According to r²SCAN, Co<sub>2</sub>Cu<sub>5</sub>Al in #25 has a unit-cell volume (Z = 1) of 93.78 Å³ and a volume per atom of 11.72 Å³.
According to PET-OMat-S (machine-learned potential), InHBr in #12 has a unit-cell volume (Z = 4) of 411.4 Å³ and a volume per atom of 34.28 Å³.
According to r²SCAN, IrPt in #166 has a unit-cell volume (hexagonal axes) of 88.36 Å³, a number of formula units Z of 3 and a volume per atom of 14.73 Å³.
At the Stillinger-Weber (force field) level, Hg<sub>4</sub>SSe<sub>3</sub> in #6 shows a unit-cell volume of 218.7 Å³ and a number of formula units Z of 1.
At the MACE-MPA-0 (machine-learned potential) level, Pd2Cu3In2 in C2/m shows a unit-cell volume of 218.7 Å³ and a number of atoms in the cell of 14.
At the HSEsol level, NaAgSnSe2 in P-3m1 shows a unit-cell volume of 254.7 Å³, a number of atoms in the cell of 10 and a volume per atom of 25.47 Å³.
According to MACE-MPA-0 (machine-learned potential), CoAu3 in I4/mmm (remark: not the ground state) has a unit-cell volume (Z = 2) of 131.9 Å³.
At the GGA-PBEsol level, Nb<sub>2</sub>Co<sub>4</sub>Si<sub>3</sub> in #164 shows a unit-cell volume (9 atoms) of 112.5 Å³.
According to PET-MAD-S 1.6 (machine-learned potential), chalcopyrite AgAlS<sub>2</sub> in #122 has a unit-cell volume (Z = 4) of 340.4 Å³.
According to HSE06+D3, Tl<sub>2</sub>Hg<sub>3</sub>Te<sub>4</sub> in #15 has a unit-cell volume (36 atoms) of 1092 Å³.
At the GGA-PBEsol level, ZrRuBi in #189 shows a unit-cell volume of 177.1 Å³ and a number of formula units Z of 3.
At the r²SCAN level, CdZnSSe in #156 shows a unit-cell volume of 191.2 Å³ and a number of formula units Z of 2.
According to r²SCAN, Ti<sub>2</sub>H<sub>5</sub> in #166 has a unit-cell volume (hexagonal axes) of 130.8 Å³ and a number of formula units Z of 3.
According to r²SCAN, CoPtNiSi6 in P3m1 has a unit-cell volume of 123.6 Å³, a number of formula units Z of 1 and a volume per atom of 13.73 Å³.
According to r²SCAN, SrCaZnAs2 in Cmc21 has a unit-cell volume of 501.6 Å³, a number of formula units Z of 4 and a volume per atom of 25.08 Å³.
According to MACE-MPA-0 (machine-learned potential), CoAu<sub>5</sub>Ga<sub>2</sub>Bi<sub>2</sub> in #156 has a unit-cell volume of 215.6 Å³ and a number of formula units Z of 1.
According to r²SCAN+rVV10, RbCeBeSe<sub>4</sub> in #11 has a unit-cell volume (Z = 2) of 372.3 Å³.
At the SevenNet-l3i5 (machine-learned potential) level, Ga<sub>2</sub>Si<sub>2</sub>O<sub>7</sub> in #12 shows a unit-cell volume (22 atoms) of 236.2 Å³.
According to r²SCAN, SmYO2Br2 in Pmma has a unit-cell volume of 257.8 Å³ and a number of formula units Z of 2.
At the SevenNet-0 (machine-learned potential) level, Cu2InAlO4 in P-3m1 shows a unit-cell volume of 97.25 Å³, a number of formula units Z of 1 and a volume per atom of 12.16 Å³.
According to r²SCAN, Ag<sub>3</sub>CuY<sub>4</sub>Te<sub>8</sub> in #81 has a unit-cell volume of 577.1 Å³ and a number of formula units Z of 1.
According to r²SCAN, Cr<sub>2</sub>InTaO<sub>6</sub> in #146 has a unit-cell volume (hexagonal axes) of 343.8 Å³, a number of atoms in the cell of 30 and a volume per atom of 11.46 Å³.
According to LAK, MgSc<sub>2</sub>Sn<sub>2</sub> in #127 has a unit-cell volume of 240.2 Å³, a number of atoms in the cell of 10 and a volume per atom of 24.02 Å³.
At the GGA-PBEsol level, antiperovskite Sr<sub>3</sub>SnO shows a unit-cell volume (Z = 1) of 132.0 Å³.